Calculations on Ti$_{6}$Al$_{2}$Ge in P-62m, no. 189 with r²SCAN yield a formation energy of -0.41 eV per atom. Calculations on Ti$_{3}$Mn$_{2}$Fe in P4/mmm, no. 123 with LDA yield a calculated band gap of 0.00 eV. Calculations on InGeSe in R-3m, no. 166 with HSE06 yield a calculated band gap of 0.78 eV. With r²SCAN shifted to the HSE06 gap, we obtain for Bi$_{5}$TiNbWO$_{15}$ in C2, no. 5 a refractive index at 589 nm (along b) of 2.42, a refractive index at 589 nm (nearly perpendicular to the bc plane) of 2.45 and a refractive index at 589 nm (at 7° from c) of 2.47.